Calculated properties

CaAg2O4 (space group #88), calculated at 600 K | r2SCAN | frequency at 50% cumulative lattice thermal conductivity for 100 nm grains 79 cm⁻¹ | frequency at 90% cumulative lattice thermal conductivity for 100 nm grains 198 cm⁻¹
PoPBr (space group #156) | r²SCAN+rVV10 | atomic volume 27.8 Å³ per atom
21R-SiC, conduction electrons | r²SCAN+SOC | Seebeck coefficient at 900 K and a carrier concentration of 1e+18 cm⁻³ -640 μV K⁻¹ | Seebeck coefficient at 900 K and a carrier concentration of 1e+20 cm⁻³ -245 μV K⁻¹ | Seebeck coefficient at 900 K and a carrier concentration of 1e+21 cm⁻³ -89 μV K⁻¹
wurtzite-stannite Cu2CdSiSe4, substitutional F impurity at the Se site, crystallographic site 4b, atomic coordinates (0.23, 0.16, 0.64) | HSE06 (remark: further charges may be stable) | (0/+) level relative to the valence band maximum 1.55 eV | donor ionization energy (0/+) 0.02 eV
beta-Si3N4, calculated at 600 K | r2SCAN | frequency ω at which the normalized cumulative κ_L reaches 50% 176 cm⁻¹ | frequency ω at which the normalized cumulative κ_L reaches 90% 407 cm⁻¹
La2MgAl2 (space group #127) | r2SCAN | lightness in the CIE L*a*b* color space 81 | CIELAB red-green coordinate a* -1 | yellowness (b*) -1 | chroma (C*_ab) 1
HfNi11P (space group #12) | r2SCAN | N_5d(E_F) of Hf in states/(eV·Hf atom) 0.35 | N_3d(E_F) of Ni in states/(eV·Ni atom) 1.06 | N_3p(E_F) of P in states/(eV·P atom) 0.27
La11Mn3C18 (space group R-3) | r2SCAN | mean Bader effective charge Q_B of La 1.66 e | mean Bader effective charge Q_B of Mn 0.37 e | mean Bader effective charge Q_B of C -1.07 e
Eu2Ge (space group Pnma), (100) surface, ending in Eu over Eu | r2SCAN | outward displacement of the outermost Eu atoms relative to the slab centre -0.30 Å
Sr2PdGaN (space group #11) | r2SCAN | imaginary part of the interband dielectric function at 0.5 eV 53 | imaginary part of the interband dielectric function at 0.75 eV 29 | imaginary part of the interband dielectric function at 1 eV 10 | imaginary part of the interband dielectric function at 1.25 eV 5.6 | imaginary part of the interband dielectric function at 1.5 eV 3.8 | imaginary part of the interband dielectric function at 2 eV 3.0
HfTaNiSi3 (space group #38) | HSE12s | θ_D from elastic constants 392.0 K
MgS2O6F2 (space group #147) | HSE06 | computed smallest direct gap 8.68 eV | computed band-gap energy (incl. SOC) 8.37 eV
InSe2 (space group #12), holes in the valence band | r²SCAN+SOC (remark: The undoped crystal's own electrons and holes change the coefficient by 10 μV/K or more up to 10¹⁸ per cm³ at 600 K and up to 10¹⁹ at 900 K, and the second set's often at heavier doping and lower temperature too. Those values, of which some even have their sign reversed, hang on the gap, and on giving electrons and holes the same relaxation time. r2SCAN usually makes a gap too narrow. HSE06 gives these bands a gap of 0.87 eV) | Seebeck coefficient at 600 K and a carrier concentration of 1e+18 cm⁻³ 484 μV K⁻¹ | Seebeck coefficient at 600 K and a carrier concentration of 1e+19 cm⁻³ 420 μV K⁻¹ | Seebeck coefficient at 600 K and a carrier concentration of 1e+20 cm⁻³ 229 μV K⁻¹ | Seebeck coefficient at 600 K and a carrier concentration of 1e+21 cm⁻³ 76 μV K⁻¹
GdAlO3(100) [Pnma] deposited on In2O3(110) [Ia-3] | r²SCAN+rVV10 | interface separation energy 1.80 J/m² | minimum distance across the interface d_min 2.13 Å | interface dipole potential -0.52 eV
ordered Ta0.5Nb0.5Zn (space group #123) | r2SCAN | optical reflectivity R at 450 nm 52 % | optical reflectivity R at 550 nm 46 % | optical reflectivity R at 633 nm 48 % | optical reflectivity R at 650 nm 49 %
YZnRhGe2 (space group I-4m2), neutral Y vacancy, 25-atom cell | PBEsol | density of electronic states g(E) within roughly 0.4 eV on either side of the Fermi level 0.513 states/eV per atom
ZnMnTe2 (space group #160) | r²SCAN+rVV10 | Mn quadrupolar coupling constant C_Q (absolute value) 2.63 MHz | highest zero-field quadrupole resonance frequency of the Mn nuclei 0.787 MHz
amorphous GeO2, Al on Ge's site, mean over sites | HSE06 (remark: this method failed its lab check; a learned potential made the glass) | acceptor ionization energy (-/0) 1.58 eV | (-/0) level's depth below the conduction band minimum 3.65 eV
SiAsSe3 (space group #148), calculated at 300 K | r²SCAN+rVV10 | frequency ω at which the normalized cumulative κ_L reaches 50% 34 cm⁻¹ | frequency ω at which the normalized cumulative κ_L reaches 90% 96 cm⁻¹
Ru2CoNi2Al3 (space group #160) | SevenNet-0 (machine-learned potential) | atomic volume 12.5 Å³ per atom
Li2PtSi3 (space group P63/mmc) | r2SCAN | N_5d(E_F) of Pt in states/(eV·Pt atom) 0.012 | N_3p(E_F) of Si in states/(eV·Si atom) 0.051
Ba5Sb2P (space group #15) | r²SCAN+rVV10 | B/G 2.13 | longitudinal wave velocity 3.06 km s⁻¹ | speed of sound (transverse waves) 1.65 km s⁻¹ | mean sound velocity v_m 1.84 km s⁻¹ | Debye temperature (Θ_D) 157 K | κ_min 0.29 W/m·K
Rb2Pt(CN)4 (space group #74), Pt-site vacancy, chemical potential limit: equilibrium with host decomposition phases | r²SCAN with HSE06 band edges | formation energy for E_F in the middle of the band gap 3.99 eV
Ba3V2O7 (space group I4/mmm) | r²SCAN+U | G 60.6 GPa | tensile modulus 155 GPa | Poisson's ratio 0.28 | density 6.17 g cm⁻³ | modulus of hydrostatic compression 116 GPa | elastic anisotropy (universal index) 0.60